{"compound": "LaIr", "space_group": "Pnma", "method": "r2SCAN meta-GGA", "permittivity at 633 nm (ε1)": 1.8, "permittivity at 633 nm (ε2)": 34}
{"compound": "α-Ge3N4", "system": "N(i) defect", "method": "r²SCAN with HSE06 band edges", "remark": "further charges may be stable", "unpaired electrons (charge +3)": 0.00, "unpaired electrons (charge +1)": 2, "unpaired electrons (charge -1)": 0.00, "unpaired electrons (charge -3)": 0.00}